Calculated properties

PET-OMAD-S (machine-learned potential) predicts that Ta6C5Si (space group C2/m, #12) has a volume of the unit cell (24 atoms) of 284.9 Å³.
PBEsol gives ThPtSi3 (space group I4mm, #107) a volume of the unit cell (Z = 2) of 175.0 Å³.
AM05 predicts that A15 V3Sn has a volume of the unit cell (8 atoms) of 117.3 Å³ and a volume per atom of 14.66 Å³.
r2SCAN+U gives MgF2 (space group Pnma) a volume of the unit cell (Z = 4) of 139.4 Å³.
PBEsol gives CoAuTe4 (space group P21/c) a volume of the unit cell (Z = 2) of 276.4 Å³ and a volume per atom of 23.03 Å³.
rigid-ion Morse (force field) gives ZrO2 (space group Pnma, #62) a volume of the unit cell of 264.6 Å³, a number of atoms in the cell of 12 and a volume per atom of 22.05 Å³.
PET-OMat-S (machine-learned potential) gives MoRuN (space group I-4m2, #119) a volume of the unit cell of 142.3 Å³ and a number of formula units Z of 4.
PBEsol+D3(BJ) predicts that MgGeO3 (space group R-3c) has a volume of the unit cell (hexagonal axes, 30 atoms) of 319.3 Å³ and a volume per atom of 10.64 Å³.
SevenNet-l3i5 (machine-learned potential) gives Cs2ReCl6 (space group Fm-3m, #225) a volume of the unit cell of 1202 Å³ and a number of atoms in the cell of 36.
r2SCAN+rVV10 gives GeSe (space group Pmma, #51) a volume of the unit cell of 115.0 Å³ and a number of atoms in the cell of 4.
PBEsol gives Zn4Hg2Se4TeS (space group Cm) a volume of the unit cell of 592.3 Å³ and a number of formula units Z of 2.
r2SCAN0 predicts that magnetite (Fe3O4) has a volume of the unit cell of 589.7 Å³, a number of atoms in the cell of 56 and a volume per atom of 10.53 Å³.